DFT results

C₂O₆SrZn (R3̄), (011̄2) facet, a half layer of O termination above C, O, a half layer of O and SrZn, from the bulk band edges by HSE06 => E_vac − E_VBM 8.13 eV
IrRbSe₂ (P3̄m1) by HSE06 => calculated minimum direct band gap 2.20 eV, calculated E_g (with SOC) 1.98 eV, calculated lowest direct bandgap including spin-orbit interaction 2.13 eV